Q: What does PET-MAD-S 1.6 (machine-learned potential) give for IrCoV₂Si₂ (P4̄m2) (+1% [110] uniaxial strain)?
A: The volume is 14 Å³/atom.

Task: estimate the DFT-r2SCAN result for NbTiGe₂As₂ (P4mm).
Answer: average QTAIM charge of Ti 1.42 e, average QTAIM charge of Nb 1.23 e, average QTAIM charge of Ge -0.47 e and average QTAIM charge of As -0.86 e

Task: estimate the r2SCAN+rVV10 result for B2TeS2 (P21/m).
Answer: theoretical band gap E_g 0.0 eV

Q: What does SOGGA11 give for LiSr2AgP2 (P-6m2)?
A: The lowest zone-center optical phonon frequency (negative if imaginary) is -143.7 cm-1.

Q: What does DFT-r2SCAN give for L11 PtCu (R-3m) (at 300 K)?
A: The cubic-to-harmonic force ratio in percent at classical thermal displacements is 18, the 4ph percentage of the scattering rate of heat-carrying modes is 10 and the percentage of lattice thermal conductivity from wave-like tunnelling is 1.

Task: estimate the DFT-HSE06 result for C₈H₉NO₃ (P1̄).
Answer: theoretical band gap E_g 3.5 eV

Task: estimate the r2SCAN+rVV10 result for R-3m Bi(0001) on Fd-3m YPt2(100).
Answer: work of separation per unit area 1.68 J/m^2, minimum interfacial distance 2.74 Å and junction contact potential 0.14 eV

Q: What does r2SCAN+rVV10 give for non-crystalline Hf₀.₅₁Al₀.₄₉O₀.₉₉N₀.₅₁ (remark: a learned potential made the glass)?
A: The mass density ρ_m is 7.097 g/cc, the E-modulus is 166.156 GPa, the mean cation coordination number is 5.154, the average bond distance is 2.005 Å and the formation energy per atom (E_form) is -2.761 eV/atom.

Q: What does r2SCAN+U give for VGaO₃ (Pna2₁)?
A: The heat of formation is -2.3 eV/atom.

Q: What does DFT (LDA) give for Hf3Ni4Ge4 (Immm)?
A: The density of states N(E) averaged over approximately E_F ± 0.4 eV is 0.406 states/eV per atom.

Q: What does PET-OMat-S (machine-learned potential) give for the (10-10) surface of Ti2NiAl3 (P63/mmc) (13.2 Å film)?
A: The specific surface energy is 1.6 J/m^2.

Task: estimate the DFT-r2SCAN result for an arsenic-for-phosphorus substitution (AsP) (site 2 of 2) in Sc₈P₃S₄ (C2/m) (1 of 6 replaced).
Answer: density of states N(E) averaged over approximately E_F ± 0.4 eV 0.404 states/eV per atom

Q: What does MS2 give for Cd3HgSe4 (Amm2)?
A: The conduction-band effective mass is 0.04 m_e.

Task: estimate the DFT-r2SCAN result for Zn₂PdRh₂NiMg₂ (P4̄m2).
Answer: nearest-neighbour bond length d(Ni–Zn) 2.58 Å, nearest-neighbour bond length d(Rh–Zn) 2.58 Å, nearest-neighbour bond length d(Mg–Ni) 2.60 Å, nearest-neighbour bond length d(Mg–Rh) 2.60 Å and nearest-neighbour bond length d(Mg–Pd) 2.63 Å

Task: estimate the DFT-PBEsol result for HfNb₃CN₃ (I4mm).
Answer: B_0 313 GPa

Q: What does DFT-HSE06 give for In₂S₃ (Imm2)?
A: The ε(0) is 11.
Experiment gives In2S3 (I41/amd) a static permittivity of 13.5.

Q: What does DFT-r2SCAN give for GaRhV₂ (P4/mmm)?
A: The maximum sphere-projected spin moment is 1.12 μ_B, the average spin splitting in the highest 1 eV of occupied states is 0.183 eV, the mean spin splitting ⟨ΔE_s⟩ of the empty bands (lowest 1 eV) is 0.16 eV and the maximum spin polarisation of the current is 5 %.

Task: estimate the DFT-r2SCAN result for Ru₃TaY₂ (Cmmm).
Answer: unscreened Drude plasma frequency ħω_p 4.72 eV, lowest principal unscreened plasma frequency 4.59 eV, lowest volume plasmon energy E_p 12.08 eV, solar absorptivity of the opaque material 45 %, VLT (10 nm film) 25 % and bandwidth of hyperbolic dispersion 0.00 eV

Task: estimate the r2SCAN+U+rVV10 result for Co₂SrRbBr₈ (P1̄).
Answer: theoretical smallest valence-to-conduction band separation at the same k-point 0.36 eV

Q: What does r2SCAN with HSE06 band edges give for a nitrogen interstitial (Nᵢ) in orthorhombic Ca₃AsN (remark: further charges may be stable)?
A: The no. of unpaired e⁻ (charge +1) is 2 and the no. of unpaired e⁻ (charge -1) is 0.00.

Task: estimate the r2SCAN+rVV10 result for C₁₅H₁₂BrClN₂O₃ (Cc).
Answer: hull distance 323 meV/atom, cohesive energy of the solid 5.00 eV/atom and mass per unit volume 1.79 g/cc

Task: estimate the DFT-r2SCAN result for Pt₅NiMn₂ (Pbam).
Answer: theoretical band gap E_g 0.0 eV

Task: estimate the RPBE result for the (110) surface of MnRh4Ga3 (Fd-3m) (slab: large).
Answer: RPBE adsorption energy of O 0.42 eV

Q: What does DFT (LDA) give for Cd₇MgSe₄Te₄ (Cm) (closely spaced impurity pair) (remark: doubtful: it includes the strain energy of another functional's geometry)?
A: The pair interaction energy E_int (negative values indicate attraction) is -0.245 eV.

Task: estimate the r2SCAN+rVV10 result for a bilayer with W₀.₅Mo₀.₅Se₂ on top of HfS₂.
Answer: adhesion energy 15.63 meV/Å^2, van der Waals gap 3.433 Å and interface dipole energy -0.05 eV

Q: What does DFT-r2SCAN give for ZnSiAsP (Cc) (absolute temperature 300 K)?
A: The a-axis phonon thermal conductivity κ_ph is 22 W/(m·K), the b-axis lattice thermal conductivity is 21 W/(m·K) and the c-axis lattice thermal conductivity is 24 W/(m·K).

Task: estimate the DFT-r2SCAN result for CuNi₃Ge₂ (Imma).
Answer: bare plasma frequency ω_pl 4.71 eV, RMS Fermi velocity 4.74 ×10⁵ m/s, product of resistivity and mean free path 11.2 ×10⁻¹⁶ Ω m², smallest intraband plasma frequency 4.37 eV, highest plasma frequency ω_p in any direction 5.18 eV and resistivity scaling figure of merit ρλ for the best axis 9.50 ×10⁻¹⁶ Ω m²

Q: What does DFT-HSE06 give for a phosphorus-for-germanium substitution (PGe) in non-crystalline O₆₆.₆₇Ge₃₃.₃₃ (site-to-site average) (remark: this method failed its lab check; a learned potential made the glass; the carrier often lies away from the defect)?
A: The (+/0) CTL above the VBM is 4.67 eV, the (+/0) CTL below the CBM is 0.55 eV, the (0/−) CTL above the VBM is 4.19 eV, the (0/−) CTL below the CBM is 1.04 eV, the (+/−) CTL above the VBM is 4.43 eV and the (+/−) CTL below the CBM is 0.79 eV.

Q: What does r2SCAN+rVV10 give for the Li₂O(111)/AgScO₂(0001) interface?
A: The work of separation per unit area is 1.19 J/m^2, the minimum interfacial distance is 2.11 Å and the interface dipole potential is -0.07 eV.

Task: estimate the r2SCAN with spin–orbit coupling result for BaTa2O6 (C2/m).
Answer: magnitude of the valence-band spin splitting 0.00 meV, k-linear spin-splitting coefficient of the valence band 0.00 eV Å, conduction-band spin splitting Δ_c 0.00 meV and spin-splitting parameter α of the conduction band 0.00 eV Å

Q: What does DFT-r2SCAN give for AgLi₄Ge (Cmcm)?
A: The bandwidth of hyperbolic dispersion is 0.18 eV and the average interband ε₂ between 800 and 2500 nm is 23.

Task: estimate the r2SCAN with HSE06 band edges result for La on In's site in BaLa2In2O7 (P42/mnm) (in the growth that favours it most).
Answer: defect formation energy ΔH_D,q (q = 0, E_F = E_V) 1.14 eV